Crystal; Space group; Method; Result
MnNi6Ta; P4/mmm, No. 123; DFT (PBEsol); "conventional cell volume 91.15 Å³; number of atoms in the cell 8"
CdO6PbTe; P321, No. 150; r2SCAN meta-GGA; "unit cell volume 352.1 Å³; number of formula units Z 3"
ClIInNa; P4/mmm, No. 123; DFT (PBEsol); "cell volume V (Z = 1) 131.9 Å³; volume per atom 32.99 Å³"
ordered Ba0.5Sr0.5Au2; P6/mmm, No. 191; PET-OMat-S (machine-learned potential); "volume of the unit cell 167.0 Å³; number of atoms in the cell 6"